At the r2SCAN level, interstitial Be in ZnTi4N3 (P63/mmc) shows a Be–host binding energy for a single guest atom of 0.84 eV, a relaxation volume of one Be interstitial of 1.8 Å³ and a change in total magnetization of the cell upon insertion of one Be atom of 0.00 Bohr magnetons.